TiSnO4 (space group P-421m) by the study of doping limits (r²SCAN, against HSE06's band edges) -> Fermi-level limit for hole doping, measured upward from the top of the valence band 1.34 eV, upper limit of the Fermi level under n-type doping, measured down from the CBM -0.12 eV